Compound  Symmetry  System  Theory  Remark  Highest optical phonon frequency at Γ [cm-1]
FeCoNi₂  P4/mmm, No. 123  -1% biaxial strain in the (001) plane  r2SCAN  without LO-TO splitting  303
Rb₂CdCl₂F₂  I4/mmm, No. 139  -  r²SCAN+rVV10  without LO-TO splitting  336
MgCd₆Se₅Te₂  R3m, No. 160  -  PET-OMat-S (machine-learned potential)  without LO-TO splitting  294
Sc2N  R-3m  -  r²SCAN+D3(BJ)  without LO-TO splitting  475
VCuNi  P-6m2, No. 187  on the lattice of VPtNi  PBEsol  without LO-TO splitting  254
InAlB₂Sb₄  I-42m, No. 121  -  PBEsol  without LO-TO splitting  506
Ag₆RuF₁₂  R-3, No. 148  -  r2SCAN  without LO-TO splitting  572
In₄B₂N₄AsP  Cm, No. 8  -  PET-OMat-S (machine-learned potential)  without LO-TO splitting  908
AgVWO₆  P-31c, No. 163  -  r2SCAN  has imaginary modes; without LO-TO splitting  797
In₂Ge₂Te₇  Fd-3m, No. 227  -  SevenNet-0 (machine-learned potential)  without LO-TO splitting  122
BaSr₃Te₄  Pm-3m, No. 221  -  r²SCAN+rVV10  without LO-TO splitting  132
HfTiGe₄  Amm2, No. 38  +2.4% biaxial strain in the (001) plane, other dimensions held  r2SCAN  without LO-TO splitting  228
Ba₅Sm₈Mn₄O₂₁  I4/m, No. 87  -  r²SCAN+U  without LO-TO splitting  586
CaIn2PbBr6  R3  +3% uniaxial strain along [0001]  PBEsol  without LO-TO splitting  177
Ag₉Pt  P4/mmm, No. 123  -  PET-OMat-S (machine-learned potential)  without LO-TO splitting  168
gamma-TiAl  -  +2.25% uniaxial strain along [110], other dimensions held  MACE-MPA-0 (machine-learned potential)  without LO-TO splitting  263